Computed values

With r2SCAN+rVV10, we obtain for Ir3AuBi8 (space group R-3) an interband ε_2 averaged over 800–2500 nm of 34.
With r2SCAN meta-GGA, we obtain for NiRu2Ga3 (space group Cmmm) an interband ε_2 averaged over 800–2500 nm of 21.
Calculations on Ta3RuRh2 (space group P4/mmm) with r2SCAN meta-GGA yield an interband ε_2 averaged over 800–2500 nm of 31.
With r2SCAN+rVV10, we obtain for LaGaP (space group C2/m) an interband ε_2 averaged over 800–2500 nm of 14.
Calculations on HfZn2Ge (space group P4/mmm) with r2SCAN meta-GGA yield an interband ε_2 averaged over 800–2500 nm of 14.
Calculations on MgFeIr4Ga2 (space group P4/mmm) with r2SCAN meta-GGA yield an interband ε_2 averaged over 800–2500 nm of 19.
With r2SCAN meta-GGA, we obtain for SrNi2B2 (space group Cmcm) an interband ε_2 averaged over 800–2500 nm of 12.
Calculations on LaPdAgSi2 (space group I-4m2) with r2SCAN meta-GGA yield an interband ε_2 averaged over 800–2500 nm of 19.
With r2SCAN meta-GGA, we obtain for Ti2CS (space group P63/mmc) an interband ε_2 averaged over 800–2500 nm of 37.
With r2SCAN meta-GGA, we obtain for Sc3Al4 (space group Immm) an interband ε_2 averaged over 800–2500 nm of 31.
Calculations on Hf3ZrPt2 (space group P4mm) with r2SCAN meta-GGA yield an interband ε_2 averaged over 800–2500 nm of 30.
Calculations on NiRhCu2 (space group C2/m) with r2SCAN meta-GGA yield an interband ε_2 averaged over 800–2500 nm of 50.
With r2SCAN meta-GGA, we obtain for IrSn2 (space group Cmce) an interband ε_2 averaged over 800–2500 nm of 27.
With r2SCAN meta-GGA, we obtain for Ag4Au5Zn (space group P4/mmm) an interband ε_2 averaged over 800–2500 nm of 18.
With r2SCAN meta-GGA, we obtain for Sc2FeSnC (space group P4/mmm) an interband ε_2 averaged over 800–2500 nm of 27.
With r2SCAN meta-GGA, we obtain for CeCoOs (space group Imma) an interband ε_2 averaged over 800–2500 nm of 57.
With r2SCAN meta-GGA, we obtain for Sc3Pt2Si3 (space group Cmcm) an interband ε_2 averaged over 800–2500 nm of 32.
Calculations on Sr3MgPt3 (space group Cmcm) with r2SCAN meta-GGA yield an interband ε_2 averaged over 800–2500 nm of 27.
Calculations on WIr2Pt4 (space group C2/m) with r2SCAN meta-GGA yield an interband ε_2 averaged over 800–2500 nm of 80.
With r2SCAN meta-GGA, we obtain for Sc2Pd4GaAl (space group P4/mmm) an interband ε_2 averaged over 800–2500 nm of 23.
With r2SCAN meta-GGA, we obtain for SmCuAl (space group P-62m) an interband ε_2 averaged over 800–2500 nm of 35.
Calculations on Hf4WIn3 (space group P4/mmm) with r2SCAN meta-GGA yield an interband ε_2 averaged over 800–2500 nm of 30.
With r2SCAN meta-GGA, we obtain for CaCu2P4 (space group Fddd) an interband ε_2 averaged over 800–2500 nm of 5.9.
Calculations on Sc3P2 (space group Pnma) with r2SCAN meta-GGA yield an interband ε_2 averaged over 800–2500 nm of 25.